La₄O (Pm-3m, #221), under biaxial strain of -2.4% in the (110) plane, other dimensions fixed by r2SCAN meta-GGA → lowest ω_opt(Γ) (< 0 if imaginary) 65.99 cm^-1